DFT results

crystal & space group & theory & result \\
\hline
CsRb$_{3}$Zn$_{2}$H$_{8}$ & P$\bar{3}$m1 & r2SCAN meta-GGA & average Cs Bader charge 0.81 e; average Rb Bader charge 0.82 e; average Zn Bader charge 0.59 e; average H Bader charge -0.56 e \\
BaZn(TeO$_{3}$)Cl$_{2}$ & Pnma & r2SCAN meta-GGA & average Ba Bader charge 1.66 e; average Zn Bader charge 1.30 e; average Te Bader charge 2.32 e; average Cl Bader charge -0.73 e; average O Bader charge -1.27 e \\